[PET-OMat-S (machine-learned potential)] Cs1 Na1 Nb1 Se2 (P3m1, #156): unit cell volume (Z = 1) = 147.7 Å³
[PBE] Fe1 Mn3 P4 (Pm, #6): unit cell volume = 94.34 Å³, number of formula units Z = 1, volume per atom = 11.79 Å³